First-principles data

According to r²SCAN, 1:2 ordered perovskite Sr3NiTa2O9 (remark: other calculations of this phase find no net moment) has a total magnetic moment of 2.00 μB per formula unit.
At the r²SCAN level, SrMn6As4 (space group P-6m2) shows a magnetic moment per formula unit of 0.00 μB.